Q: What does r²SCAN give for alpha-UB<sub>2</sub>C?
A: The EFG V<sub>zz</sub> (B) is -0.78 ×10²¹ V/m², the EFG asymmetry parameter η at the B site is 0.71, the magnitude of C<sub>Q</sub>(B) is 0.768 MHz, the highest pure quadrupole resonance frequency of boron is 0.415 MHz, the EFG V<sub>zz</sub> (C) is 1.46 ×10²¹ V/m² and the EFG asymmetry parameter η at the C site is 0.66.

Task: estimate the r2SCAN+rVV10 result for RbTlZnBr<sub>4</sub> [P2<sub>1</sub>/m, no. 11].
Answer: formation energy relative to the convex hull 7 meV/atom, cohesive energy per atom 2.85 eV atom⁻¹, ρ<sub>calc</sub> 4.89 g/cc and formation energy with SOC -1.280 eV atom⁻¹

Task: estimate the HSE06 result for Zn4TaPN6 [Cm, no. 8].
Answer: min. optical phonon freq. at Γ (imag. as negative) 116.3 cm-1

Task: estimate the r²SCAN result for NaBa3RuO6 [R-3c] (remark: without LO-TO splitting).
Answer: ω<sub>max</sub>(Γ) 622 cm-1